{"formula": "orthorhombic Na2CdBr4 (sodium cadmium bromide)", "sg": "Cmmm", "case": "point defect Na_Cd⁰, 28 atoms per supercell", "xc": "DSH", "remark": "doubtful: the run may have ended in a false, metastable or unconverged electronic or spin state", "computed maximum bandgap in the neighbourhood of the Fermi energy [eV]": 5.063}
{"formula": "orthorhombic IrPTe", "sg": "Pca2_1", "case": "point defect As_P, on 1 of 8 sublattice sites", "xc": "B3PW91", "computed maximum bandgap in the neighbourhood of the Fermi energy [eV]": 1.819, "computed HOMO-LUMO gap [eV]": 1.819}
{"formula": "monoclinic Y2Sc4O9 (yttrium scandium oxide)", "sg": "Cm", "xc": "HSE", "computed maximum bandgap in the neighbourhood of the Fermi energy [eV]": 5.315, "computed HOMO-LUMO gap [eV]": 5.315}
{"formula": "WMoS3Te", "sg": "R3m", "case": "Sb substituting for Te, 1 in 4", "xc": "r2SCAN+D3(BJ)-ATM", "computed maximum bandgap in the neighbourhood of the Fermi energy [eV]": 0.315, "computed HOMO-LUMO gap [eV]": 0.000}
{"formula": "monoclinic Ba2ZnO3 (barium zinc oxide)", "sg": "C2/c", "case": "point defect C_O (site 1 of 4), on 1 of 12 sublattice sites", "xc": "GGA-PBEsol", "remark": "doubtful", "computed maximum bandgap in the neighbourhood of the Fermi energy [eV]": 1.215}
{"formula": "monoclinic CdZn5SSe5", "sg": "Cm", "xc": "r2SCAN+rVV10", "computed maximum bandgap in the neighbourhood of the Fermi energy [eV]": 1.655, "computed HOMO-LUMO gap [eV]": 1.655}
{"formula": "trirutile-type lithium hexafluorogermanate", "xc": "HSE", "computed maximum bandgap in the neighbourhood of the Fermi energy [eV]": 8.803, "computed HOMO-LUMO gap [eV]": 8.803}
{"formula": "tetragonal Hg2Zn3S4Se", "sg": "I-4m2", "case": "point defect Se_Hg⁰, 30 atoms per supercell", "xc": "B1WC", "computed maximum bandgap in the neighbourhood of the Fermi energy [eV]": 1.616, "computed HOMO-LUMO gap [eV]": 1.616}
{"formula": "cubic double perovskite Ba2UZnO6", "xc": "HSE", "computed maximum bandgap in the neighbourhood of the Fermi energy [eV]": 3.624, "computed HOMO-LUMO gap [eV]": 3.624}
{"formula": "stannite Cu2HgGeS4", "sg": "I-42m", "case": "Te substituting for Ge, 1 in 4", "xc": "HSE", "computed maximum bandgap in the neighbourhood of the Fermi energy [eV]": 1.022, "computed HOMO-LUMO gap [eV]": 1.022, "experimental value": "undoped Cu2HgGeS4 (high-temperature orthorhombic, Pmn21): band gap 1.6 eV"}
{"formula": "K2BC3N3", "sg": "Fdd2", "case": "P substituting for N (5-fold site), 1 in 12", "xc": "B3LYP", "remark": "doubtful", "computed maximum bandgap in the neighbourhood of the Fermi energy [eV]": 2.537}
{"formula": "cubic NaLuRuH6 (sodium lutetium ruthenium hydride)", "sg": "F-43m", "case": "point defect Y_Lu, on 1 of 4 sublattice sites", "xc": "HSE", "computed maximum bandgap in the neighbourhood of the Fermi energy [eV]": 4.036, "computed HOMO-LUMO gap [eV]": 4.036}
{"formula": "rhombohedral Ba3NiO4 (barium nickel oxide)", "sg": "R-3c", "case": "point defect Rh_Ni, on 1 of 4 sublattice sites", "xc": "r²SCAN", "remark": "doubtful: the run may have ended in a false, metastable or unconverged electronic or spin state", "computed maximum bandgap in the neighbourhood of the Fermi energy [eV]": 0.499, "computed HOMO-LUMO gap [eV]": 0.000}
{"formula": "monoclinic Mg2HgZn3S6 (magnesium mercury zinc sulfide)", "sg": "Cm", "case": "point defect V_Zn⁰ (site 3 of 3), 36 atoms per supercell", "xc": "DFT-LDA", "computed maximum bandgap in the neighbourhood of the Fermi energy [eV]": 1.120, "computed HOMO-LUMO gap [eV]": 1.120}
{"formula": "orthorhombic InGa3P2As2", "sg": "Amm2", "case": "point defect S_As, on 1 of 8 sublattice sites", "xc": "GGA-PBEsol", "computed maximum bandgap in the neighbourhood of the Fermi energy [eV]": 0.415, "computed HOMO-LUMO gap [eV]": 0.000}
{"formula": "orthorhombic AlBNP", "sg": "Pmc2_1", "case": "point defect Ga_B, on 1 of 8 sublattice sites", "xc": "r2SCANh+SOC", "computed maximum bandgap in the neighbourhood of the Fermi energy [eV]": 1.759, "computed HOMO-LUMO gap [eV]": 1.759}